Calculated properties

monoclinic PaAgLi2Se4 (P2/m) by r²SCAN → conventional cell volume 179.1 Å³, number of atoms in the cell 8, volume per atom 22.39 Å³
orthorhombic Ni4Ca3Si11 (Amm2) by r²SCAN → cell volume 570.2 Å³, number of formula units Z 2
SrAgSb (P63/mmc) by GGA-PBE → cell volume 174.4 Å³, number of atoms in the cell 6
SrEr3Ir7Si7 (P4/nmm) by r²SCAN → unit cell volume 630.0 Å³, number of atoms in the cell 36, volume per atom 17.50 Å³
C54 TiSi2 (Fddd) by GGA-PBE → unit cell volume 341.3 Å³, number of formula units Z 8
Sc6SbP2S3 (C2/m) by r²SCAN → conventional cell volume 465.1 Å³, number of formula units Z 2
monoclinic LiK2F3 (C2/c) by PBEsol+D3(BJ) → cell volume (Z = 4) 359.3 Å³
Mo4RuPt2Ni (Amm2) by GGA-PBEsol → conventional cell volume (16 atoms) 228.8 Å³
cubic Ba4TeSe3 (Pm-3m) by GGA-PBEsol → volume of the conventional unit cell 295.6 Å³, number of formula units Z 1
BC8 Sn by r²SCAN → unit cell volume 515.4 Å³, number of atoms in the cell 16
tetragonal Ir4ScKP4 (P4/mmm) by r²SCAN → cell volume (10 atoms) 175.1 Å³, volume per atom 17.51 Å³
orthorhombic Zn6PtPd (Fmmm) by r²SCAN → cell volume V 451.2 Å³, number of atoms in the cell 32, volume per atom 14.10 Å³